Computed values

## trigonal CrInO₄ (space group P3̄m1, #164), on the lattice of MoInO4
HSE06 hybrid DFT results
average electron effective mass: 2.85 m_0

## monoclinic C₁₀H₈I₂N₂O₂Pb (space group C2/c, #15)
r2SCAN+rVV10 results
average electron effective mass: 9.60 m_0

## monoclinic Ra₂OIF (space group C2/m, #12)
r2SCAN+rVV10 results
average electron effective mass: 0.36 m_0

## trigonal CsScInCl₆ (space group P312, #149)
r2SCAN+rVV10 results
average electron effective mass: 12.00 m_0

## CaZn2F6 (space group P-31m)
r2SCAN meta-GGA results
average electron effective mass: 0.55 m_0

## orthorhombic SnSeS (space group I2₁2₁2₁, #24), 1 + 1 superlattice
DFT (PBEsol) results
remark: doubtful: it relaxed to a cell whose proportions differ from the given one's by over 8%
average electron effective mass: 0.21 m_0

## rhombohedral Ca₃Hf₃MoN₈ (space group R3̄m, #166)
r2SCAN meta-GGA results
average electron effective mass: 0.42 m_0

## triclinic Ge₃Se₄O₂ (space group P1, #1)
DFT (PBEsol) results
average electron effective mass: 0.33 m_0

## monoclinic K₃PaBr₆ (space group P2₁/c, #14)
r2SCAN+rVV10 results
average electron effective mass: 2.20 m_0

## orthorhombic BaCuF₄ (space group Cmc2₁, #36)
r2SCAN meta-GGA results
average electron effective mass: 7.30 m_0

## triclinic Pr₂(C₂O₄)₃·6H₂O (space group P1̄, #2)
r2SCAN+rVV10 results
average electron effective mass: 17.00 m_0

## Rb2GeS3 (space group C2/m)
r2SCAN+rVV10 results
average electron effective mass: 1.20 m_0

## orthorhombic HfTi₂Ru₃Fe₃Ge₃ (space group Imm2, #44)
r2SCAN+rVV10 results
remark: doubtful
average electron effective mass: 1.47 m_0

## monoclinic Li₂ZnSiS₂Te₂ (space group C2, #5)
r2SCAN meta-GGA results
remark: doubtful
average electron effective mass: 0.33 m_0

## trigonal CsEuCr₂O₈ (space group P3̄m1, #164)
r2SCAN meta-GGA results
average electron effective mass: 16.00 m_0

## orthorhombic Au₂SiS₃ (space group Pnnm, #58)
r2SCAN+rVV10 results
average electron effective mass: 0.55 m_0

## LiWBr6 (space group C2/m)
r2SCAN+U+rVV10 results
average electron effective mass: 3.10 m_0

## anti-Ruddlesden-Popper Ca₄P₂O
r2SCAN meta-GGA results
average electron effective mass: 0.34 m_0

## monoclinic BaMnAlF₇ (space group C2/c, #15)
r2SCAN+U results
average electron effective mass: 0.57 m_0

## cubic Li₃TaSe₄ (space group P4̄3m, #215)
PBEsol+SOC results
remark: doubtful
average electron effective mass: 1.71 m_0

## SiAs2 (space group C2/m)
r2SCAN+rVV10 results
average electron effective mass: 0.33 m_0

## monoclinic Sr₇Ag₂Al₆F₃₄ (space group C2/m, #12)
r2SCAN meta-GGA results
average electron effective mass: 1.10 m_0

## rhombohedral CsCuF₆ (space group R3̄m, #166)
r2SCAN meta-GGA results
average electron effective mass: 6.60 m_0

## cubic FrKScAgCl₆ (space group F4̄3m, #216)
TPSS results
remark: doubtful
average electron effective mass: 3.31 m_0

## tetragonal chromium niobate (space group I4₁md, #109)
r2SCAN+U results
average electron effective mass: 2.70 m_0

## triclinic BaSrB₂O₅ (space group P1, #1)
r2SCAN+D4 results
average electron effective mass: 0.53 m_0

## monoclinic Tl₃AgCr₄O₁₄ (space group C2/c, #15)
r2SCAN meta-GGA results
average electron effective mass: 9.80 m_0

## trigonal PbMn₂Cl₆ (space group P3̄1m, #162), -2% uniaxial strain along [0001]
r2SCAN meta-GGA results
remark: doubtful
average electron effective mass: 1.32 m_0

## tetragonal ScInN₂ (space group P4̄m2, #115)
rSCAN results
average electron effective mass: 0.28 m_0

## Li3NpPu2Te6 (space group C2/m)
r2SCAN+rVV10 results
average electron effective mass: 11.00 m_0

## Ruddlesden–Popper Ba₃Hf₂S₇ (space group I4/mmm, #139)
r2SCAN meta-GGA results
average electron effective mass: 0.28 m_0

## orthorhombic MgHgZn₃Se₅ (space group Imm2, #44)
TASK results
average electron effective mass: 0.19 m_0